La2NiPt3In2 [P3m1]; DFT (r2SCAN); E above hull 76 meV/atom; cohesion energy 5.15 eV atom⁻¹; density of states at the Fermi level 0.49 per eV per atom; bare Sommerfeld coefficient 9.28 mJ/(mol K²); theoretical density 10.98 g/cm³; heat of formation with spin-orbit effects included -0.833 eV atom⁻¹
Y4P3 [R-3m]; r2SCAN+rVV10; E above hull 26 meV/atom; cohesion energy 5.60 eV atom⁻¹; density of states at the Fermi level 0.29 per eV per atom; bare Sommerfeld coefficient 4.83 mJ/(mol K²); theoretical density 4.26 g/cm³
V2MnSi6 [C222]; DFT (r2SCAN); E above hull 22 meV/atom; cohesion energy 4.88 eV atom⁻¹; density of states at the Fermi level 0.24 per eV per atom; bare Sommerfeld coefficient 5.13 mJ/(mol K²); theoretical density 4.96 g/cm³
Zr3Ni2RhGa3 [P-62m]; DFT (r2SCAN); E above hull 20 meV/atom; cohesion energy 5.22 eV atom⁻¹; density of states at the Fermi level 0.47 per eV per atom; bare Sommerfeld coefficient 10.08 mJ/(mol K²); theoretical density 8.08 g/cm³
Cs3RbCa2F9 [P-3m1]; DFT (r2SCAN); E above hull 75 meV/atom; cohesion energy 4.20 eV atom⁻¹; density of states at the Fermi level 0.93 per eV per atom; bare Sommerfeld coefficient 33.0 mJ/(mol K²); theoretical density 3.88 g/cm³
LaFeGa3 [Pm-3m]; DFT (r2SCAN); E above hull 152 meV/atom; cohesion energy 3.84 eV atom⁻¹; density of states at the Fermi level 0.33 per eV per atom; bare Sommerfeld coefficient 3.90 mJ/(mol K²); theoretical density 6.81 g/cm³
AuSn4Te5 [I4/mmm]; r2SCAN+rVV10; E above hull 59 meV/atom; cohesion energy 3.20 eV atom⁻¹; density of states at the Fermi level 0.33 per eV per atom; bare Sommerfeld coefficient 7.8 mJ/(mol K²); theoretical density 7.34 g/cm³; heat of formation with spin-orbit effects included -0.168 eV atom⁻¹
PdPt4Zn5 [P4/mmm]; DFT (r2SCAN); E above hull 3 meV/atom; cohesion energy 4.05 eV atom⁻¹; density of states at the Fermi level 0.20 per eV per atom; bare Sommerfeld coefficient 4.8 mJ/(mol K²); theoretical density 14.3 g/cm³; heat of formation with spin-orbit effects included -0.600 eV atom⁻¹
Sr3Ni6As4P2 [Immm]; DFT (r2SCAN); E above hull 37 meV/atom; cohesion energy 4.22 eV atom⁻¹; density of states at the Fermi level 0.60 per eV per atom; bare Sommerfeld coefficient 21.3 mJ/(mol K²); theoretical density 6.23 g/cm³
Mn2Rh [Pnma]; DFT (r2SCAN); E above hull 0.0 meV/atom; cohesion energy 4.35 eV atom⁻¹; density of states at the Fermi level 0.39 per eV per atom; bare Sommerfeld coefficient 2.76 mJ/(mol K²); theoretical density 8.41 g/cm³
Ni2Rh2Zn3 [C2/m]; DFT (r2SCAN); E above hull 109 meV/atom; cohesion energy 3.74 eV atom⁻¹; density of states at the Fermi level 0.61 per eV per atom; bare Sommerfeld coefficient 10.15 mJ/(mol K²); theoretical density 9.82 g/cm³
VNi2Rh5 [Fmm2]; DFT (r2SCAN); E above hull 80 meV/atom; cohesion energy 5.29 eV atom⁻¹; density of states at the Fermi level 0.94 per eV per atom; bare Sommerfeld coefficient 17.76 mJ/(mol K²); theoretical density 10.88 g/cm³
La4MgMn3O12 [P-1]; r2SCAN+U; E above hull 2 meV/atom; density of states at the Fermi level 0.07 per eV per atom; bare Sommerfeld coefficient 3.2 mJ/(mol K²); theoretical density 6.52 g/cm³
Ni4Al3Si [R3]; DFT (r2SCAN); E above hull 0.0 meV/atom; cohesion energy 4.89 eV atom⁻¹; density of states at the Fermi level 0.24 per eV per atom; bare Sommerfeld coefficient 4.56 mJ/(mol K²); theoretical density 6.10 g/cm³
Cr2Co3Ni3 [Pmmm]; DFT (r2SCAN); E above hull 114 meV/atom; cohesion energy 4.29 eV atom⁻¹; density of states at the Fermi level 0.80 per eV per atom; bare Sommerfeld coefficient 14.96 mJ/(mol K²); theoretical density 8.57 g/cm³
BaLaAu2 [Pmn2_1]; DFT (r2SCAN); E above hull 22 meV/atom; cohesion energy 4.03 eV atom⁻¹; density of states at the Fermi level 0.84 per eV per atom; bare Sommerfeld coefficient 7.92 mJ/(mol K²); theoretical density 9.17 g/cm³; heat of formation with spin-orbit effects included -0.834 eV atom⁻¹
Sr3Pd2Au3 [Cmcm]; DFT (r2SCAN); E above hull 26 meV/atom; cohesion energy 3.71 eV atom⁻¹; density of states at the Fermi level 0.33 per eV per atom; bare Sommerfeld coefficient 6.16 mJ/(mol K²); theoretical density 8.55 g/cm³; heat of formation with spin-orbit effects included -0.721 eV atom⁻¹
LaPtCuSn2 [P4/nmm]; DFT (r2SCAN); E above hull 1 meV/atom; cohesion energy 4.77 eV atom⁻¹; density of states at the Fermi level 0.39 per eV per atom; bare Sommerfeld coefficient 4.60 mJ/(mol K²); theoretical density 9.51 g/cm³; heat of formation with spin-orbit effects included -0.758 eV atom⁻¹
CaIrPd [Imma]; DFT (r2SCAN); E above hull 48 meV/atom; cohesion energy 5.02 eV atom⁻¹; density of states at the Fermi level 0.48 per eV per atom; bare Sommerfeld coefficient 3.39 mJ/(mol K²); theoretical density 10.3 g/cm³; heat of formation with spin-orbit effects included -0.583 eV atom⁻¹
Ba6SbI5 [C2/m]; r2SCAN+rVV10; E above hull 0.0 meV/atom; cohesion energy 3.57 eV atom⁻¹; density of states at the Fermi level 0.53 per eV per atom; bare Sommerfeld coefficient 15.0 mJ/(mol K²); theoretical density 5.19 g/cm³; heat of formation with spin-orbit effects included -1.609 eV atom⁻¹
CeNp3S4 [Cmmm]; DFT (r2SCAN); E above hull 2 meV/atom; cohesion energy 5.74 eV atom⁻¹; density of states at the Fermi level 0.58 per eV per atom; bare Sommerfeld coefficient 10.88 mJ/(mol K²); theoretical density 8.86 g/cm³; heat of formation with spin-orbit effects included -2.066 eV atom⁻¹
Y11Ir4Zn9 [Cmmm]; DFT (r2SCAN); E above hull 64 meV/atom; cohesion energy 4.18 eV atom⁻¹; density of states at the Fermi level 0.51 per eV per atom; bare Sommerfeld coefficient 29.0 mJ/(mol K²); theoretical density 7.47 g/cm³; heat of formation with spin-orbit effects included -0.546 eV atom⁻¹
Ba2Ga3Al4Si [P-4m2]; DFT (r2SCAN); E above hull 40 meV/atom; cohesion energy 3.54 eV atom⁻¹; density of states at the Fermi level 0.23 per eV per atom; bare Sommerfeld coefficient 5.4 mJ/(mol K²); theoretical density 4.58 g/cm³
NbV2Ga [P4/mmm]; DFT (r2SCAN); E above hull 85 meV/atom; cohesion energy 4.86 eV atom⁻¹; density of states at the Fermi level 0.52 per eV per atom; bare Sommerfeld coefficient 4.92 mJ/(mol K²); theoretical density 7.17 g/cm³